## cubic Mg3NP (Pm-3m)
SevenNet-0 (machine-learned potential) results
cell volume (Z = 1): 72.31 Å³

## monoclinic Cs3PuO4(OH)2·3H2O (C2/c)
r2SCAN+rVV10 results
cell volume (84 atoms): 1110 Å³
volume per atom: 13.21 Å³

## monoclinic VW2O8 (C2/m)
r2SCAN+rVV10 results
cell volume (Z = 2): 310.0 Å³
volume per atom: 14.09 Å³

## half-Heusler LuAuSn
PET-OMAD-S (machine-learned potential) results
cell volume (Z = 4): 283.8 Å³

## rhombohedral Ga6AlN3As4 (R3m)
PBE+D3(BJ) results
cell volume (hexagonal axes): 750.8 Å³
number of atoms in the cell: 42

## hexagonal BaLa2Ga6 (P6/mmm)
r²SCAN results
cell volume (Z = 1): 228.4 Å³

## trigonal LiTlTcBr6 (P-31c)
r2SCAN+rVV10 results
cell volume: 552.6 Å³
number of formula units Z: 2

## trigonal In2GaN3 (P3m1)
r²SCAN results
cell volume (6 atoms): 85.40 Å³
volume per atom: 14.23 Å³

## low-cristobalite AlPO4 (C2221)
OFR2 results
cell volume: 334.0 Å³
number of formula units Z: 4

## hexagonal Pd6Sn2Si (P-62m)
r²SCAN results
cell volume: 144.8 Å³
number of atoms in the cell: 9
volume per atom: 16.09 Å³

## rhombohedral Ba4As2Br (R-3m)
r2SCAN+rVV10 results
cell volume (hexagonal axes, Z = 3): 933.9 Å³

## tetragonal Ta3Ga2 (P4/mbm)
PET-OMat-S (machine-learned potential) results
cell volume (10 atoms): 167.5 Å³

## Ta2Al2O2BrCl7 (P1)
rev-vdW-DF2 results
cell volume: 317.4 Å³
number of formula units Z: 1

## trigonal ScInN2 (P3m1)
DFT-LDA results
cell volume: 57.62 Å³
number of formula units Z: 1

## orthorhombic GeSe2 (Fdd2)
r²SCAN results
cell volume: 675.5 Å³
number of atoms in the cell: 24
volume per atom: 28.15 Å³

## triclinic AgZnInTe3 (P1)
r²SCAN results
cell volume: 193.0 Å³
number of atoms in the cell: 6

## monoclinic C6H5FeO5S (C2/c)
r2SCAN+rVV10 results
cell volume (144 atoms): 1695 Å³

## Zn2SSe (P3m1)
r²SCAN results
cell volume: 84.53 Å³
number of formula units Z: 1

## monoclinic Si2Se (P21/m)
r2SCAN+rVV10 results
cell volume: 137.0 Å³
number of atoms in the cell: 6

## chalcopyrite CdGeP2 (I-42d)
GGA-PBEsol results
cell volume (16 atoms): 354.6 Å³

## rhombohedral Cd2Zn5S7 (R3m)
MACE-MPA-0 (machine-learned potential) results
cell volume (hexagonal axes, 42 atoms): 916.4 Å³

## NbTa3C2 (C2/m)
GGA-PBEsol results
cell volume (24 atoms): 328.2 Å³
volume per atom: 13.67 Å³

## monoclinic HfGe2SiO8 (P2/m)
SevenNet-l3i5 (machine-learned potential) results
cell volume: 119.5 Å³
number of atoms in the cell: 12

## tetragonal NbTe4 (P4/mcc)
PET-OMAD-S (machine-learned potential) results
cell volume: 287.1 Å³
number of formula units Z: 2

## monoclinic Pb4SSe2Te (C2/m)
HSE results
cell volume: 477.8 Å³
number of formula units Z: 2

## tetragonal CaNi2As2 (I4/mmm)
DFT-LDA results
cell volume (Z = 2): 155.1 Å³
volume per atom: 15.51 Å³

## KNd2CuS4 (Cmcm)
r2SCAN+rVV10 results
cell volume: 777.0 Å³
number of atoms in the cell: 32

## orthorhombic CuInTe2 (Fdd2)
GGA-PBEsol results
cell volume (32 atoms): 947.3 Å³
volume per atom: 29.60 Å³

## grossite (CaAl4O7)
r²SCAN results
cell volume: 596.2 Å³
number of formula units Z: 4

## Cu4ClI3 (Cm)
GGA-PBEsol results
cell volume: 389.1 Å³
number of formula units Z: 2

## orthorhombic YScInN3 (Imm2)
r2SCAN+rVV10 results
cell volume: 154.6 Å³
number of atoms in the cell: 12

## hexagonal PbBe3O4 (P-62c)
GGA-PBEsol results
cell volume (Z = 2): 164.4 Å³
volume per atom: 10.27 Å³